Calculated properties

* magnesium scandium aluminum oxide Mg2ScAlO5 (R3m): r²SCAN volume of the unit cell (hexagonal axes) 296.7 Å³, number of atoms in the cell 27, volume per atom 10.99 Å³
* MnSnSe4 (C2/m): r²SCAN+rVV10 volume of the unit cell (Z = 2) 285.2 Å³
* Rb3SeS2 (Immm): r²SCAN+rVV10 cell volume V 908.9 Å³, number of formula units Z 4
* bismuth selenide Bi2Se3 (Pnma): HSE06+D3 cell volume V 531.0 Å³, number of atoms in the cell 20